According to DFT-r2SCAN, Cs2 P1 Sb1 Sn2 [No. 156] has a volume of the conventional unit cell of 227.1 Å³ and a number of formula units Z of 1.
According to DFT-PBEsol, Fr2 H6 Ti1 [No. 164] has a volume of the conventional unit cell (Z = 1) of 165.1 Å³.
At the MACE-MPA-0 (machine-learned potential) level, Ag1 In1 [No. 187] shows a volume of the conventional unit cell of 42.42 Å³ and a number of atoms in the cell of 2.
According to DFT-PBEsol, Ba5 O15 Ta4 [No. 164] has a volume of the conventional unit cell of 338.3 Å³, a number of atoms in the cell of 24 and a volume per atom of 14.10 Å³.
According to r2SCAN+rVV10, Ag3 Bi3 Ni1 Sc1 [No. 59] has a volume of the conventional unit cell (Z = 4) of 701.4 Å³.
According to DFT-r2SCAN, ordered YP0.8Sb0.2 [No. 166] has a volume of the conventional unit cell (hexagonal axes) of 724.1 Å³ and a number of atoms in the cell of 30.
According to r2SCAN+rVV10, Cl1 F1 Ge1 [No. 14] has a volume of the conventional unit cell of 259.9 Å³, a number of formula units Z of 4 and a volume per atom of 21.66 Å³.
At the DFT-PBEsol level, Ag1 Hf1 Zr1 [No. 129] shows a volume of the conventional unit cell (6 atoms) of 121.2 Å³ and a volume per atom of 20.19 Å³.
At the DFT-r2SCAN level, Ag1 Pt2 Zr1 [No. 139] shows a volume of the conventional unit cell of 134.4 Å³ and a number of atoms in the cell of 8.
At the DFT (LDA) level, Zn2SnGeAs4 [I-4] shows a volume of the conventional unit cell of 371.2 Å³ and a number of formula units Z of 2.
According to DFT-PBE, PtHg4 [Im-3m] has a volume of the conventional unit cell (10 atoms) of 257.8 Å³ and a volume per atom of 25.78 Å³.
According to rigid-ion Morse (force field), SnSi3O8 [R3m] has a volume of the conventional unit cell (hexagonal axes) of 706.8 Å³, a number of atoms in the cell of 36 and a volume per atom of 19.63 Å³.